{"compound": "Bi2GeSe4", "space_group": "R-3m", "method": "r2SCAN+rVV10", "unit-cell volume (hexagonal axes, 21 atoms) [Å³]": 567.2, "volume per atom [Å³]": 27.01}
{"compound": "KAgSbCl6", "space_group": "C2", "method": "r2SCAN+SOC", "volume of the unit cell [Å³]": 549.9, "number of atoms in the cell": 18, "volume per atom [Å³]": 30.55}
{"compound": "Ga14TcSiN16", "space_group": "Cm", "method": "r2SCAN", "volume of the unit cell [Å³]": 732.8, "number of atoms in the cell": 64}
{"compound": "Nb12AlSi5C6", "space_group": "P-62m", "method": "r2SCAN", "volume of the unit cell [Å³]": 335.9, "number of formula units Z": 1}